MgFeF$_6$ in C2/m; r²SCAN+U; volume of the unit cell 391.7 Å³; number of formula units Z 4; volume per atom 12.24 Å³
cuspidine-type Gd$_4$Ga$_2$O$_9$; HSE06 hybrid DFT; unit-cell volume 872.4 Å³; number of formula units Z 4
LiNbO3-type PbZnO3 in R3c; r²SCAN+rVV10; volume of the unit cell (hexagonal axes) 362.4 Å³; number of atoms in the cell 30
SnCdO2 in P4mm; PBE+D3(BJ); unit cell volume 68.14 Å³; number of atoms in the cell 4
Ag$_2$HgSiSe$_3$S in Pmn2$_1$; HSE06 hybrid DFT; unit cell volume (16 atoms) 402.9 Å³
HfTi$_6$Mn$_2$ in C2/m; r2SCAN meta-GGA; cell volume (18 atoms) 287.6 Å³
SnGe in P63mc; PET-OMat-S (machine-learned potential); cell volume V (4 atoms) 120.3 Å³
Ru$_3$Ir in P6$_3$/mmc; MS2; cell volume (Z = 2) 108.5 Å³
ordered Mg$_{0.75}$Cd$_{0.25}$S in C2/m; MACE-MPA-0 (machine-learned potential); unit cell volume 297.4 Å³; number of atoms in the cell 16; volume per atom 18.59 Å³
GaBiS in C2/m; r²SCAN+D3(BJ); volume of the conventional unit cell 324.8 Å³; number of atoms in the cell 12
LuAg$_2$ in I4/mmm; DFT (PBEsol); unit-cell volume (6 atoms) 116.9 Å³; volume per atom 19.49 Å³
BaSrCuO$_3$ in Imm2; DFT (PBE); cell volume 196.2 Å³; number of atoms in the cell 12
BaNi in P63/mmc; DFT (PBEsol); unit-cell volume 103.0 Å³; number of atoms in the cell 4
AlSiCN in P3m1; r²SCAN+rVV10; cell volume 42.40 Å³; number of atoms in the cell 4
BN (boron nitride) in Fmm2; r²SCAN+rVV10; unit cell volume (8 atoms) 71.31 Å³; volume per atom 8.913 Å³
In$_2$GaAlS$_6$ in R3; DFT (PBE); volume of the unit cell (hexagonal axes) 612.6 Å³; number of formula units Z 3
TlVTeO$_6$ in Ima2; r²SCAN+U; unit cell volume (Z = 4) 508.3 Å³; volume per atom 14.12 Å³
K$_2$AgCu$_2$Cl$_6$ in C2/m; r²SCAN+U+rVV10; unit cell volume 545.8 Å³; number of atoms in the cell 22
BaSrPtCl in P21/m; HSE06 hybrid DFT; unit cell volume 250.9 Å³; number of atoms in the cell 8; volume per atom 31.36 Å³
SiGe$_3$ in I$\bar{4}$2d; PET-OMat-S (machine-learned potential); cell volume 365.9 Å³; number of formula units Z 4; volume per atom 22.87 Å³
cubic gallium(III) nitride; DFT-LDA; volume of the unit cell (Z = 4) 88.79 Å³; volume per atom 11.10 Å³
tetragonal Fe₆AlGaSi₄ in I4/mmm, no. 139; PET-MAD-S 1.6 (machine-learned potential); volume of the unit cell 254.1 Å³; number of atoms in the cell 24
Ca$_3$Sn$_2$N$_2$ in P2$_1$/m; HSE06 hybrid DFT; unit cell volume 301.1 Å³; number of atoms in the cell 14
MoCl3 in C2/c; r²SCAN+rVV10; unit-cell volume 724.5 Å³; number of formula units Z 8